ZnYAsO [P4/nmm, tetragonal], temperature: 300 / Boltzmann equation in PBEsol / PBEsol-BTE ⟨κ_lat⟩ at 300 K: 4.90 W m-1 K-1
Pt3Zn2O8 [P63mc, hexagonal], temperature: 300 / Boltzmann equation in PBEsol / PBEsol-BTE ⟨κ_lat⟩ at 300 K: 15.15 W m-1 K-1 / lattice thermal conductivity along the least conductive direction at 300 K (BTE, PBEsol): 5.61 W m-1 K-1 / ratio of κ_ph in the most conductive direction to that in the least conductive (300 K, Boltzmann equation, PBEsol): 3.55 / mean relative phonon linewidth at 300 K (BTE, PBEsol): 1.1 % / interband tunnelling share of κ_lat at 300 K (Boltzmann equation, PBEsol functional): 2 %
RuNbAs [F-43m, cubic], temperature: 300 / Boltzmann equation in PBEsol / PBEsol-BTE ⟨κ_lat⟩ at 300 K: 36.96 W m-1 K-1